{"compound": "AgBa₂Rh₃Sn₄", "space_group": "No. 115", "method": "r2SCAN", "mean Bader charge (Ba) [e]": 1.27, "mean Bader charge (Rh) [e]": -0.93, "mean Bader charge (Ag) [e]": -0.42, "mean Bader charge (Sn) [e]": 0.17}
{"compound": "AgLi₃S₂", "space_group": "No. 72", "method": "r2SCAN", "energy above hull [meV/atom]": 8, "cohesive energy [eV/atom]": 3.41, "density [g/cm³]": 3.10}
{"compound": "Ta2WVS8", "space_group": "Pmm2", "system": "Te substituting for S (next to 1 Ta and 2 V), 1 in 16", "method": "HSE06+D3(BJ)", "net spin moment of the cell [μB]": 4, "largest spin moment on one atom [μB]": 1.579}
{"compound": "glassy Al₂O₃-SiO₂ (molar ratio 65.3:34.7)", "method": "r2SCAN+rVV10", "remark": "a learned potential made the glass", "density [g/cm³]": 3.030, "Young's modulus [GPa]": 134, "mean coordination of the cations": 4.44, "mean bond length [Å]": 1.780, "formation energy [eV/atom]": -3.14}
{"compound": "AgAl₃As₂Se₂", "space_group": "No. 115", "method": "full matrix elements in PBEsol, on HSE06's bands", "hole mobility from full matrix elements [cm²/(V s)]": 59}
{"compound": "Fe₇Pt₆", "space_group": "No. 166", "method": "r2SCAN", "largest atomic moment [μB]": 3.01, "magnetisation [T]": 1.47, "size of the spin polarisation at Fermi level [%]": 53, "lead of parallel spins over the best other order [meV per magnetic atom]": 28}
{"compound": "BrCl₃Cs₂Cu", "space_group": "No. 107", "method": "MACE-MPA-0 (machine-learned potential)", "formation energy [eV per atom]": -1.4}
{"compound": "W₅Si₃(110)/SnSe₂(0001) stack", "method": "r2SCAN+rVV10", "shortest distance across [Å]": 2.27, "interface dipole [eV]": -0.90}
{"compound": "ilmenite-type CuO₃V", "space_group": "No. 148", "system": "v_V, in the growth that favours it most", "method": "r2SCAN with HSE06 band edges", "remark": "further charges may be stable", "formation energy with Fermi level in mid gap [eV]": 3.15}
{"compound": "Hf2AlN MAX phase", "space_group": "P63/mmc", "system": "(20-21) surface", "method": "r2SCAN", "surface energy [J/m²]": 1.9}
{"compound": "Cu2GeO3", "space_group": "Cc", "method": "r2SCAN", "density [g/cm³]": 5.52, "energy above competing phases [meV/atom]": 182, "cohesive energy [eV/atom]": 4.35}
{"compound": "CaF₆Ru", "space_group": "No. 148", "method": "r2SCAN", "net magnetic moment [μB per atom]": 0.2}